DFT results

BEEF-vdW run on Fe13In2Ga [#38] (remark: doubtful: it includes the strain energy of another functional's geometry) finished: E_mix (ref. Fe13Ga3 and Fe13In3, both Amm2) = 14.93 meV atom⁻¹